Computed values

Cl₂I₂Nb (Immm) | r²SCAN+D3(BJ) | unit-cell volume: 604.3 Å³ | number of atoms in the cell: 20